Computed values

rhombohedral intermetallic Zr3Ni8Al (R3m) was studied in r2SCAN, where its Zr 4d partial density of states at the Fermi level per eV per Zr atom equals 0.59, its Ni 3d partial density of states at the Fermi level per eV per Ni atom equals 0.59 and its Al 3p partial density of states at the Fermi level per eV per Al atom equals 0.44.
Electrons in tetragonal lithium uranium oxide (Li4UO5) (I4/m) was studied in HSE06 with spin–orbit coupling (remark: The electrons are so heavy that they may hop rather than move in bands, which the calculation assumes), where its Seebeck coefficient at 600 K and a carrier concentration of 1e+18 cm⁻³ equals -858 uV/K, its Seebeck coefficient at 600 K and a carrier concentration of 1e+19 cm⁻³ equals -660 uV/K, its Seebeck coefficient at 600 K and a carrier concentration of 1e+20 cm⁻³ equals -461 uV/K and its Seebeck coefficient at 600 K and a carrier concentration of 1e+21 cm⁻³ equals -260 uV/K.
hexagonal intermetallic Ba5Au3 (P6_3/mcm) was studied in r2SCAN, where its mean net atomic charge of Ba from Bader analysis equals 0.99 e and its mean net atomic charge of Au from Bader analysis equals -1.65 e.
Within HSE06 with spin–orbit coupling, holes in AgSCN (C2/c) is found to have a Seebeck coefficient at 300 K and a carrier concentration of 1e+18 cm⁻³ of 569 uV/K, a Seebeck coefficient at 300 K and a carrier concentration of 1e+19 cm⁻³ of 371 uV/K, a Seebeck coefficient at 300 K and a carrier concentration of 1e+20 cm⁻³ of 182 uV/K and a Seebeck coefficient at 300 K and a carrier concentration of 1e+21 cm⁻³ of 47 uV/K.